We ran r2SCAN+U on Bi<sub>12</sub>MnO<sub>20</sub> (C2) and found that its S<sub>vib</sub>(50 K) is 145 J/(mol K), its S<sub>vib</sub>(100 K) is 356 J/(mol K), its S<sub>vib</sub>(200 K) is 700 J/(mol K), its S<sub>vib</sub>(298 K) is 957 J/(mol K), its S<sub>vib</sub>(600 K) is 1478 J/(mol K) and its S<sub>vib</sub>(1000 K) is 1888 J/(mol K).
When Ti<sub>2</sub>Cu<sub>3</sub>Ag<sub>3</sub> (Pmm2) (1 + 1 superlattice) is calculated with PBEsol+DMFT, the Sommerfeld coefficient γ is 19.504 mJ/(mol K²).